First-principles data

optB88-vdW predicts that Mg₂YCo₂ [I4/mmm, tetragonal] has a conventional cell volume (10 atoms) of 178.5 Å³ and a volume per atom of 17.85 Å³.
DFT-r2SCAN predicts that GdPt [I4₁/amd, tetragonal] has a conventional cell volume of 365.4 Å³, a number of formula units Z of 8 and a volume per atom of 22.84 Å³.